First-principles data

According to r²SCAN, Dy₂Pd₂Cd [P4/mbm, No. 127] has a percent change of axes for 1 percent of volume (a) of 0.33 and a percent change of axes for 1 percent of volume (c) of 0.35.

According to r2SCAN+rVV10, Cs₃Sn₂Cl₇ [I4/mmm, No. 139] has a mean Bader charge (Cs) of 0.89 e, a mean Bader charge (Sn) of 1.33 e and a mean Bader charge (Cl) of -0.76 e.

According to r2SCAN+U, Ca2BiMnO6 [Cmc21] has a formation energy of -2.29 eV per atom.

According to r²SCAN, WFeIr₆ [P4/mmm, No. 123] has an elastic constant (C11) of 663 GPa, an elastic constant (C12) of 126 GPa, an elastic constant (C13) of 238 GPa, an elastic constant (C33) of 552 GPa, an elastic constant (C44) of 267 GPa and an elastic constant (C66) of 134 GPa.

According to r2SCAN+SOC, electrons in Ca(NH₂)₂ [P2₁/c, No. 14] has a highest power factor over relaxation time (300 K) of 2.8 ×10¹⁰ W/(m K² s), a highest power factor over relaxation time (600 K) of 7.8 ×10¹⁰ W/(m K² s) and a highest power factor over relaxation time (900 K) of 14 ×10¹⁰ W/(m K² s).

According to r2SCAN+D3(BJ), Sn2TeSe6 [P-31m] has a density of 5.743 g/cm³, a mean distance to the nearest neighbour of 2.727 Å, a lattice constant a of 6.691 Å, a lattice constant c of 6.256 Å and a mean distance from Se to its 3 nearest neighbours of 2.746 Å.

According to r2SCAN+rVV10, Tl₂CeUS₄ [P2/m, No. 10] has a sizes of spin moments (with spin-orbit coupling, Ce) of 0.99 μB and a sizes of spin moments (with spin-orbit coupling, U) of 2.31 μB.

According to r²SCAN, Ba₃In₂WO₉ [Immm, No. 71] has an electron Frohlich coupling of 5.23, an electron polaron binding of 337 meV, a hole Frohlich coupling of 4.20, a hole polaron binding of 266 meV and a mean longitudinal polar phonon of 59 meV.